formula  space group  system  theory  remark  result
(0001) La$_3$PdAl$_3$Ge$_2$ surface  P-62m, hexagonal  top layer La$_3$Pd, then Al$_3$Ge$_2$ and, on the other side, top layer Al$_3$Ge$_2$, then La$_3$Pd  r2SCAN meta-GGA  -  averaged surface energy E$_{surf}$ 1.53 J/m2; isotropic part of the mean tensile surface stress 2.0 N/m
Y2CoGa3  Cm  on the lattice of Y2CoSn3  N12  -  theoretical VBM–CBM gap 0.00 eV
CuAlSeS  Cc, monoclinic  positive charge carriers (holes)  r2SCAN + spin-orbit coupling  -  maximum S²σ/τ at 300 K for abs(S) ≥ 100 μV/K 6.3 ×10¹⁰ W/(m K² s)
CuFeCrO$_4$  P4$_1$22, tetragonal  -  r2SCAN+U  -  magnetization 1.12 T
CoSi2Bi  P21/m  -  r2SCAN+rVV10  -  total magnetic moment per atom 0.00 μ_B/atom
Co2Si-type Ni$_2$Ge (001) on top of hexagonal GaN (11-20)  -  -  r2SCAN+rVV10  this method failed a lab check: work of separation  interfacial work of separation 2.17 J/m2
MnFeTi(PO$_4$)$_3$  R3c, rhombohedral  temperature: 600 K  r2SCAN+U  -  phononic part of the thermal conductivity 1.7 W/m-K; isotopically pure lattice thermal conductivity 1.7 W/m-K; κ$_L$ at 100 nm grain size 1.6 W/m-K; lattice thermal diffusivity 0.60 mm²/s; volumetric heat capacity at constant volume 2.90 MJ/(m³ K); heat-capacity-weighted anharmonic phonon linewidth as a percentage of frequency 7.9
Hf$_3$ZrS$_8$  R-3m, rhombohedral  positive charge carriers (holes)  HSE06 + spin-orbit coupling  -  maximum S²σ/τ at 300 K 16 ×10¹⁰ W/(m K² s); maximum S²σ/τ at 600 K 37 ×10¹⁰ W/(m K² s); maximum S²σ/τ at 900 K 61 ×10¹⁰ W/(m K² s)
(10-10) Ba$_2$SrO$_3$ surface  P-3m1, trigonal  top layer BaO, then SrO  r2SCAN meta-GGA  -  position of filled surface states above the valence band edge 0.47 eV; E$_{CBM}$ − E$_{SS}$ (lowest unoccupied surface state) 0.46 eV; mean tensile surface stress (τ$_{11}$ + τ$_{22}$)/2 -0.6 N/m
Cs$_2$HgI  Cmcm, orthorhombic  -  PET-OMat-S (machine-learned potential)  without LO-TO splitting  highest phonon wavenumber at q = 0 (without LO–TO splitting) 61 1/cm
La$_3$In$_4$Ge$_2$  C2/m, monoclinic  -1.5% equibiaxial strain in (001)  r2SCAN meta-GGA  -  cell volume per atom 27.2 Å3/atom
KCdPuCl$_6$  P-31c, trigonal  -  r2SCAN+U  -  magnetization 0.20 T